| Crystal | Space group | Method | Result |
|---|---|---|---|
| tetragonal AgIn2AsSe2 | I-4m2, #119 | PET-OMat-S (machine-learned potential) | unit cell volume 350.9 Å³; number of atoms in the cell 12 |
| tetragonal PbCd3Se4 | I-42m, #121 | PBEsol | unit cell volume 489.1 Å³; number of atoms in the cell 16; volume per atom 30.57 Å³ |